When a Co(i) center in BeAl2SiN4 [I-4, #82] is calculated with r²SCAN, against HSE06's band edges, the donor level below the CBM is 1.20 eV, the acceptor level position above E_v is 3.98 eV and the depth of the deepest CTL from the closest band edge is 1.39 eV.
When a Li(i) center in AgCu3In4Te8 [P1, #1] is calculated with a hydrogen-like model (on r²SCAN+rVV10's band mass) (remark: a hydrogen-like estimate), the donor level below the CBM is 0.01 eV and the depth of the deepest CTL from the closest band edge is 0.01 eV.
We ran r²SCAN+rVV10, against HSE06's band edges on a Pd(As) center in monoclinic As2Se3 and found that its donor level below the CBM is 1.54 eV, its acceptor level position above E_v is 1.11 eV and its depth of the deepest CTL from the closest band edge is 0.90 eV.
When an Ir(Zr) center in alpha-ZrW2O8 is calculated with r²SCAN, against HSE06's band edges, the donor level below the CBM is 3.30 eV, the acceptor level position above E_v is 2.58 eV and the depth of the deepest CTL from the closest band edge is 2.58 eV.
We ran a hydrogen-like model (on r²SCAN+rVV10's band mass) on an Ag(i) center in Cu2HgSiTe3S [Cm, #8] (remark: a hydrogen-like estimate) and found that its donor level below the CBM is 0.01 eV and its depth of the deepest CTL from the closest band edge is 0.01 eV.
When interstitial Cu in orthorhombic Y2W3O12 [Pbcn] is calculated with r²SCAN, against HSE06's band edges, the donor level below the CBM is 1.05 eV, the acceptor level position above E_v is 5.43 eV and the depth of the deepest CTL from the closest band edge is 1.36 eV.
When a Ga(i) center in Ag2MgGeO4 [I-4, #82] is calculated with a hydrogen-like model (on r²SCAN's band mass) (remark: a hydrogen-like estimate), the donor level below the CBM is 0.05 eV.
We ran r²SCAN+rVV10, against HSE06's band edges on a Ni(i) center in ZnInAsSe [R3m, #160] and found that its donor level below the CBM is 0.34 eV and its depth of the deepest CTL from the closest band edge is 0.34 eV.